Computed values

| Formula | Space group | Theory | Result |
|---|---|---|---|
| tetragonal K₂InGaSe₄ | I-42m | DFT-LDA | unit cell volume 406.2 Å³; number of formula units Z 2 |
| tetragonal TbPaGe₂O₈ | I-4m2 | r2SCAN meta-GGA | unit cell volume (Z = 2) 317.8 Å³ |
| FrCo2F6 | Imma | r²SCAN+U | unit cell volume (36 atoms) 563.4 Å³ |
| monoclinic strontium nickel molybdate | C2/m | HSE06 hybrid DFT | unit cell volume 242.4 Å³; number of formula units Z 2 |